Simulation summary

Task: estimate the r²SCAN result for PtS (P42/mmc).
Answer: average linear thermal expansivity at T = 300 K 4.1 10⁻⁶/K, linear thermal expansivity α averaged over the range 300–1000 K 4.8 10⁻⁶/K, direction-averaged linear thermal expansivity at 300 K from a full quasi-harmonic calculation 4.2 10⁻⁶/K, average Gruneisen parameter at 300 K 0.87, isochoric temperature derivative of pressure at 300 K 1.7 MPa/K and zero-point lattice expansion ΔV/V 0.36 % of volume

Task: estimate the r²SCAN result for Ga3AlN4 (No. 8).
Answer: average linear thermal expansivity at T = 300 K 3.6 10⁻⁶/K, linear thermal expansivity α averaged over the range 300–1000 K 5.3 10⁻⁶/K, direction-averaged linear thermal expansivity at 300 K from a full quasi-harmonic calculation 3.7 10⁻⁶/K, average Gruneisen parameter at 300 K 0.85, isochoric temperature derivative of pressure at 300 K 2.1 MPa/K and zero-point lattice expansion ΔV/V 0.72 % of volume

Q: What does r²SCAN give for beta-MnNi?
A: The average linear thermal expansivity at T = 300 K is 9.3 10⁻⁶/K, the linear thermal expansivity α averaged over the range 300–1000 K is 9.7 10⁻⁶/K, the direction-averaged linear thermal expansivity at 300 K from a full quasi-harmonic calculation is 9.7 10⁻⁶/K, the electronic part of the thermal expansion is -0.2 10⁻⁶/K, the average Gruneisen parameter at 300 K is 1.35 and the isochoric temperature derivative of pressure at 300 K is 4.2 MPa/K.

Q: What does r2SCAN+rVV10 give for yttrium hypocarbide electride?
A: The average linear thermal expansivity at T = 300 K is 7.0 10⁻⁶/K, the linear thermal expansivity α averaged over the range 300–1000 K is 7.7 10⁻⁶/K, the direction-averaged linear thermal expansivity at 300 K from a full quasi-harmonic calculation is 7.1 10⁻⁶/K, the electronic part of the thermal expansion is 0.1 10⁻⁶/K, the average Gruneisen parameter at 300 K is 0.83 and the isochoric temperature derivative of pressure at 300 K is 1.3 MPa/K.